When graţianite (Bi2MnS4) is calculated with r²SCAN+rVV10, the volume of the conventional unit cell (Z = 4) is 653.2 Å³ and the volume per atom is 23.33 Å³.

When the yttrium copper arsenide YCuAs2 (space group P4/nmm, no. 129) is calculated with DFT (PBEsol), the volume of the conventional unit cell is 145.0 Å³, the number of atoms in the cell is 8 and the volume per atom is 18.12 Å³.

When intermetallic TiNbAu (space group P-3m1, no. 164) is calculated with OFR2, the volume of the conventional unit cell is 99.82 Å³, the number of atoms in the cell is 6 and the volume per atom is 16.64 Å³.

When Sn8As6SeS (space group Immm, no. 71) is calculated with SevenNet-0 (machine-learned potential), the volume of the conventional unit cell is 795.4 Å³ and the number of formula units Z is 2.

We ran r²SCANh on Li2CdGeS4 (space group Pmn21, no. 31) and found that its volume of the conventional unit cell is 340.0 Å³, its number of atoms in the cell is 16 and its volume per atom is 21.25 Å³.

We ran DFT (PBEsol) on intermetallic AuCuSn8 (space group C222, no. 21) and found that its volume of the conventional unit cell (Z = 2) is 490.6 Å³.

We ran PET-OMat-S (machine-learned potential) on the lanthanum scandium aluminum oxide La2ScAlO6 (space group P4/mmm, no. 123) and found that its volume of the conventional unit cell (Z = 1) is 123.2 Å³.

When CuF (space group P3121) is calculated with r2SCAN meta-GGA, the volume of the conventional unit cell (6 atoms) is 79.26 Å³.

When Ni2PTe2 (space group P63/mmc) is calculated with r²SCAN+D3(BJ), the volume of the conventional unit cell is 192.6 Å³ and the number of formula units Z is 2.

When the barium strontium tin silicide Ba2Sr2Sn3Si5 (space group Cm, no. 8) is calculated with MACE-MPA-0 (machine-learned potential), the volume of the conventional unit cell is 677.2 Å³, the number of formula units Z is 2 and the volume per atom is 28.22 Å³.

We ran r²SCAN+rVV10 on C10H7BF2N2O2 (space group P-1, no. 2) and found that its volume of the conventional unit cell (48 atoms) is 465.6 Å³ and its volume per atom is 9.700 Å³.

When the nickel beryllium germanide NiBe2Ge (space group I4/mmm, no. 139) is calculated with r2SCAN meta-GGA, the volume of the conventional unit cell is 170.1 Å³ and the number of formula units Z is 4.

When In2NP (space group P3m1, no. 156) is calculated with CHGNet 0.3.0 (machine-learned potential), the volume of the conventional unit cell (Z = 1) is 82.93 Å³.

When CaF2 (space group Fm-3m) is calculated with PET-OMat (a learned potential that was trained on PBE), at its own relaxed structure and not DFT's, the volume of the conventional unit cell (12 atoms) is 167.9 Å³.

When In4P3N (space group P-43m) is calculated with MACE-MPA-0 (machine-learned potential), the volume of the conventional unit cell is 187.3 Å³ and the number of formula units Z is 1.

When the barium palladium rhodium germanide BaPdRhGe2 (space group F222, no. 22) is calculated with PET-OMat-S (machine-learned potential) (remark: doubtful: it relaxed to a cell whose proportions differ from the given one's by over 8%), the volume of the conventional unit cell is 1348 Å³, the number of formula units Z is 12 and the volume per atom is 22.46 Å³.